First-principles data

| Formula | Symmetry | Method | Result |
|---|---|---|---|
| BaMg2AgAu | I4mm | r²SCAN | Drude plasma energy ħΩ_p 4.63 eV; root mean square (RMS) electron velocity on the Fermi surface 6.90 ×10⁵ m/s; ρ·λ 16.7 ×10⁻¹⁶ Ω m²; minimum plasma frequency 4.06 eV; Drude plasma energy (maximum over directions) 4.89 eV; resistivity–mean free path product along the best axis 14.8 ×10⁻¹⁶ Ω m² |
| BaMgF$_{4}$(010)/Ca$_{3}$BiN(110) stack | - | r²SCAN+rVV10 with HSE06 band edges | valence-band edge of BaMgF$_{4}$ above that of Ca$_{3}$BiN -7.46 eV; conduction-band edge of BaMgF$_{4}$ above that of Ca$_{3}$BiN 1.29 eV |